Computed values

## tetragonal W4NbTa5 (#123)
r²SCAN results
N(EF) including spin-orbit coupling: 0.88 per eV per atom
atomization energy per atom with SOC: 7.51 eV atom⁻¹

## tetragonal InAu2MgBa (#119)
r²SCAN results
N(EF) including spin-orbit coupling: 0.54 per eV per atom

## FeNiPt4 (Cmmm)
r²SCAN results
N(EF) including spin-orbit coupling: 0.58 per eV per atom
atomization energy per atom with SOC: 5.20 eV atom⁻¹

## rhombohedral PtAg6F12 (#148)
r²SCAN results
N(EF) including spin-orbit coupling: 0.37 per eV per atom